According to r2SCAN+rVV10, Y4InTe3 (No. 221) has a conventional cell volume (Z = 1) of 233.2 Å³.

According to BEEF-vdW, CsTl3Cd2Ti2O8 (No. 81) has a volume of the conventional unit cell (16 atoms) of 319.6 Å³ and a volume per atom of 19.98 Å³.

According to r2SCAN+D4, (POCl3)(Cl2) (No. 11) has a unit cell volume of 357.6 Å³ and a number of formula units Z of 2.

According to PBEsol, Ag2CdSnSe4 (I-42m) has a unit-cell volume of 435.9 Å³ and a number of formula units Z of 2.

According to LDA, NbCo4Ag (No. 216) has a unit cell volume (24 atoms) of 283.2 Å³.

At the r2SCAN level, Ra2Pt (Fd-3m) shows a volume of the unit cell (48 atoms) of 2344 Å³.

At the r2SCANh level, LiCuMgS2 (No. 11) shows a conventional cell volume of 156.8 Å³ and a number of formula units Z of 2.

According to r2SCAN, Au2BiGaO4 (No. 164) has a conventional cell volume of 118.0 Å³ and a number of atoms in the cell of 8.

At the r2SCAN+SOC level, VMoB2 (No. 26) shows a unit cell volume of 77.40 Å³ and a number of formula units Z of 2.

According to PET-OMat-S (machine-learned potential), Cs2RbBiF6 (Fm-3m) has a unit cell volume of 990.5 Å³, a number of atoms in the cell of 40 and a volume per atom of 24.76 Å³.

At the HSE06 level, RaPb2F6 (No. 164) shows a unit-cell volume of 170.7 Å³ and a number of formula units Z of 1.

According to r2SCAN+rVV10, TiPtSe2Te2 (No. 8) has a unit cell volume (12 atoms) of 293.0 Å³.

According to r2SCAN, Nb2WZn (No. 123) has a conventional cell volume of 65.88 Å³, a number of atoms in the cell of 4 and a volume per atom of 16.47 Å³.

According to r2SCAN+rVV10, BaMg2Ir2 (No. 129) has a unit cell volume (Z = 2) of 206.4 Å³.

At the PBEsol level, InAl5 (No. 10) shows a conventional cell volume of 106.5 Å³ and a number of formula units Z of 1.

According to PET-MAD-S 1.6 (machine-learned potential), SbAl2P3 (No. 156) has a volume of the conventional unit cell of 142.1 Å³ and a number of formula units Z of 1.

According to PBEsol, Li4SnH4 (No. 87) has a volume of the unit cell of 185.7 Å³ and a number of atoms in the cell of 18.

At the rigid-ion Morse (force field) level, α-quartz germanium dioxide (No. 154) shows a volume of the unit cell (Z = 3) of 149.6 Å³.

According to PBEsol, phenacite-type germanium nitride has a cell volume (14 atoms) of 176.7 Å³ and a volume per atom of 12.62 Å³.

According to mBEEF, FrYSe2 (No. 166) has a volume of the conventional unit cell (hexagonal axes, Z = 3) of 408.2 Å³.

At the HSE12 level, Nb3W (No. 223) shows a cell volume V (Z = 2) of 140.6 Å³.

At the PBE level, Ta2NbB6 (No. 191) shows a unit cell volume of 83.16 Å³, a number of atoms in the cell of 9 and a volume per atom of 9.240 Å³.

At the PBEsol level, RbNaTeBr4Cl2 (No. 5) shows a unit-cell volume (Z = 2) of 653.9 Å³ and a volume per atom of 36.33 Å³.

According to PBEsol, HfTiSi (No. 129) has a volume of the unit cell (Z = 2) of 103.5 Å³ and a volume per atom of 17.24 Å³.

At the PBEsol level, CdHfZn (I4mm) shows a volume of the unit cell of 108.8 Å³, a number of formula units Z of 2 and a volume per atom of 18.14 Å³.

According to MEAM (force field), Mn5Co3 (No. 139) has a unit cell volume (Z = 2) of 186.6 Å³ and a volume per atom of 11.66 Å³.

According to PBE+D3(BJ), bismuth oxyselenide (No. 139) has a unit cell volume of 189.1 Å³ and a number of formula units Z of 2.

According to r2SCAN+rVV10, Tl3GeTe3 (No. 2) has a unit cell volume of 945.0 Å³, a number of atoms in the cell of 28 and a volume per atom of 33.75 Å³.

At the HSEsol level, Ag6AuSc5(SeO4)12 (No. 12) shows a unit cell volume of 2160 Å³, a number of atoms in the cell of 144 and a volume per atom of 15.00 Å³.

At the r2SCAN level, La6AgZn3 (No. 11) shows a unit cell volume of 562.4 Å³ and a number of formula units Z of 2.

According to r2SCAN, In3AlSb4 (Amm2) has a unit-cell volume of 538.9 Å³ and a number of formula units Z of 2.

At the r2SCAN level, TlNpO4 (No. 15) shows a unit cell volume of 408.7 Å³ and a number of formula units Z of 4.